First-principles data

With DFT (r2SCAN), we obtain for In impurity on a mixed (Ge,Si) site at the interface between PtSi(110) and Si0.5Ge0.5(111) (1.25 × 10¹⁴ atoms per square centimeter) (remark: the Fermi level reaches a band edge; an idealized interface; this method failed its lab check) an electron Schottky barrier height shift, doped minus undoped of 0.00 eV.